Calculated properties

Task: estimate the r²SCAN+SOC result for RuRhZnSn (F-43m).
Answer: unit cell volume (16 atoms) 237.8 Å³ and volume per atom 14.86 Å³

Task: estimate the PBEsol result for Ag3Al7 (C2/m).
Answer: volume of the conventional unit cell 325.6 Å³, number of formula units Z 2 and volume per atom 16.28 Å³

Q: What does SevenNet-l3i5 (machine-learned potential) give for Re6V2Zr3Hf (P3m1)?
A: The volume of the unit cell is 208.2 Å³ and the number of formula units Z is 1.

Q: What does HSE06 give for NbSbO5 (P21/c)?
A: The conventional cell volume (Z = 4) is 331.5 Å³ and the volume per atom is 11.84 Å³.

Q: What does MACE-MPA-0 (machine-learned potential) give for Hf2PbBaO6 (Pmm2)?
A: The conventional cell volume is 147.6 Å³ and the number of formula units Z is 1.

Task: estimate the PET-MAD-S 1.6 (machine-learned potential) result for NaScAg2As2 (P-62m).
Answer: cell volume V (18 atoms) 355.8 Å³ and volume per atom 19.77 Å³

Task: estimate the r²SCAN result for Cu2Au (P-3m1).
Answer: cell volume V 41.61 Å³, number of atoms in the cell 3 and volume per atom 13.87 Å³

Q: What does PET-OMAD-S (machine-learned potential) give for B2 IrLu?
A: The volume of the unit cell is 36.50 Å³ and the number of atoms in the cell is 2.